With r2SCAN, we obtain for Pt2CuZn8 in Immm, no. 71 a 450 nm reflectance of 56 %, a 550 nm reflectance of 65 %, a 633 nm reflectance of 69 % and a 650 nm reflectance of 70 %. With r2SCAN, we obtain for SmNiGa2 in Cmmm, no. 65 a 450 nm reflectance of 38 %, a 550 nm reflectance of 45 %, a 633 nm reflectance of 51 % and a 650 nm reflectance of 53 %. With r2SCAN, we obtain for PtCuAuIn in I-4m2, no. 119 a 450 nm reflectance of 51 %, a 550 nm reflectance of 49 %, a 633 nm reflectance of 59 % and a 650 nm reflectance of 62 %. Calculations on Ni3Bi2 in P-3m1, no. 164 with r²SCAN+rVV10 yield a 450 nm reflectance of 48 %, a 550 nm reflectance of 53 %, a 633 nm reflectance of 55 % and a 650 nm reflectance of 56 %. With r2SCAN, we obtain for Nb3Ru4Zn in I4/mmm a 450 nm reflectance of 58 %, a 550 nm reflectance of 60 %, a 633 nm reflectance of 59 % and a 650 nm reflectance of 59 %. Calculations on BiSb2Se4 in Cmcm, no. 63 with r²SCAN+rVV10 yield a 450 nm reflectance of 58 %, a 550 nm reflectance of 57 %, a 633 nm reflectance of 55 % and a 650 nm reflectance of 54 %. Calculations on Cu5Sb in Cmmm, no. 65 with r2SCAN yield a 450 nm reflectance of 51 %, a 550 nm reflectance of 59 %, a 633 nm reflectance of 60 % and a 650 nm reflectance of 64 %. Calculations on CaRhIn in P-62m, no. 189 with r2SCAN yield a 450 nm reflectance of 60 %, a 550 nm reflectance of 59 %, a 633 nm reflectance of 63 % and a 650 nm reflectance of 63 %. Calculations on La5RuPt2 in C2/m, no. 12 with r2SCAN yield a 450 nm reflectance of 46 %, a 550 nm reflectance of 50 %, a 633 nm reflectance of 55 % and a 650 nm reflectance of 56 %. With r2SCAN, we obtain for Y8Zn2In in C2/m, no. 12 a 450 nm reflectance of 52 %, a 550 nm reflectance of 55 %, a 633 nm reflectance of 56 % and a 650 nm reflectance of 56 %. Calculations on Fe3Rh in Fm-3m, no. 225 with r2SCAN yield a 450 nm reflectance of 53 %, a 550 nm reflectance of 59 %, a 633 nm reflectance of 62 % and a 650 nm reflectance of 62 %. Calculations on TmNi4As2 in P42/mnm with r2SCAN yield a 450 nm reflectance of 44 %, a 550 nm reflectance of 47 %, a 633 nm reflectance of 52 % and a 650 nm reflectance of 53 %. Calculations on Zr8Ga2C3N3 in P-3m1, no. 164 with r2SCAN yield a 450 nm reflectance of 46 %, a 550 nm reflectance of 55 %, a 633 nm reflectance of 58 % and a 650 nm reflectance of 58 %. Calculations on Pd3Ag4Au in Immm, no. 71 with r2SCAN yield a 450 nm reflectance of 55 %, a 550 nm reflectance of 59 %, a 633 nm reflectance of 64 % and a 650 nm reflectance of 64 %. Calculations on HoRh2B2C in I4/mmm, no. 139 with r2SCAN yield a 450 nm reflectance of 51 %, a 550 nm reflectance of 50 %, a 633 nm reflectance of 50 % and a 650 nm reflectance of 50 %. With r2SCAN, we obtain for Sc2RhGeSi in C2/m, no. 12 a 450 nm reflectance of 46 %, a 550 nm reflectance of 46 %, a 633 nm reflectance of 47 % and a 650 nm reflectance of 46 %.